Simulation summary

KSn3SbTe5 in R3m
functional: DFT (r2SCAN)
ΔH_f: -0.41 eV per atom